* IrRbCsF6 [P312]: HSE06 calculated band-gap energy 2.18 eV
* ordered W0.5Mo0.5Se2 [P-6m2], point defect H_i: r2SCAN+rVV10 with HSE06 band edges (remark: further charges may be stable) (+1/−1) transition level above the valence band 1.33 eV, (+1/−1) transition level below the conduction band 0.09 eV